DFT results

1. B1 plutonium monotelluride: r²SCAN+rVV10 net magnetization 0.00 μB/atom
2. LiVO2Cl2 in P21: HSE computed minimum direct band gap 2.63 eV, computed E_g (with SOC) 2.60 eV